Calculated properties

r2SCAN+U shifted to the HSE06 gap gives weberite-type Ag2NiCrF7 an onset of direct absorption at 1 per μm of 4.38 eV, a theoretical onset above band gap of 0.85 eV, an onset of direct absorption at 10 per μm of 6.07 eV, a direct absorption at 589 nm of 0.00 per μm and an efficiency of an ideal solar cell 0.5 μm thick by direct absorption of 0.0 %.